Computed values

At the evGW0 from r²SCAN level, tetragonal lanthanum rhenium oxide La₂ReO₅ (space group I4/m, tetragonal) shows a smallest direct gap from eigenvalue self-consistent GW0 of 2.64 eV.

According to evGW0 from r²SCAN, orthorhombic magnesium zinc sulfide Mg₂ZnS₃ (space group Cmc2₁, orthorhombic) has a smallest direct gap from eigenvalue self-consistent GW0 of 5.20 eV.